Computed values

| Formula | Space group | Method | Result |
|---|---|---|---|
| CO2 | Fm-3m | rev-vdW-DF2 | unit cell volume 89.97 Å³; number of formula units Z 4; volume per atom 7.497 Å³ |
| Bi2NiSiS6 | P-1 | r2SCAN+rVV10 | cell volume V 423.8 Å³; number of formula units Z 2 |